Computed values

- ErMoO4Cl (space group C2/m), Mg atom occupying an Er lattice site, optimal growth conditions for forming the defect: r2SCAN with HSE06 band edges formation energy with the Fermi level at midgap 1.35 eV
- CaAl2Ge2O8 (space group P-3), (0001)-oriented surface: r²SCAN VBM depth below vacuum 5.7 eV
- KSrCO3F (space group P-6m2), (0001) plane strained biaxially by -3%: GGA-PBEsol lowest optical phonon frequency at Γ (imaginary shown as negative) 55.56 cm-1
- Sc3MoRu2 (space group P4/mmm): PET-OMAD-S (machine-learned potential) lowest optical phonon frequency at Γ (imaginary shown as negative) 89.82 cm-1
- Ge2AsTe3 (space group Immm): r2SCAN+rVV10 ε_2^inter(3 eV) 6.9, ε_2^inter(5 eV) 1.1
- MoZn (space group P21/m): r²SCAN ⟨V_Bader⟩(Mo) 16.1 Å³, ⟨V_Bader⟩(Zn) 13.3 Å³
- Mg2ZnIn (space group I4/mmm): r²SCAN ρλ product along the least favorable axis 8.67 ×10⁻¹⁶ Ω m²
- ThB4O8 (space group C2/c): r²SCAN (remark: without LO-TO splitting) highest phonon wavenumber at q = 0 (without LO–TO splitting) 1192 cm-1